Task: estimate the HSE06 with independent particles, at long wavelengths result for Cs2NaCrCl6 (Fm-3m).
Answer: long-wavelength birefringence in the independent-particle approximation with HSE06 bands 0.000 and zero-frequency refractive index n(0) from HSE06 bands in the IPA 1.73

Task: estimate the HSE06 with independent particles, at long wavelengths result for Li2FeInO4 (I-4m2).
Answer: long-wavelength birefringence in the independent-particle approximation with HSE06 bands 0.043 and zero-frequency refractive index n(0) from HSE06 bands in the IPA 1.98